Calculated properties

crystal & symmetry & functional & states at Fermi level with spin-orbit coupling [per eV per atom] \\
\hline
Ba$_{2}$Pd$_{6}$SnGe & C2/m & DFT (r2SCAN) & 0.43 \\
EuBiSb & Cmcm & r2SCAN+rVV10 & 0.47 \\
CeFe₄Sb₁₂ & Im-3, no. 204 & DFT (r2SCAN) & 0.23 \\
La$_{3}$Ni$_{2}$Sn$_{4}$ & C2/m & DFT (r2SCAN) & 0.56 \\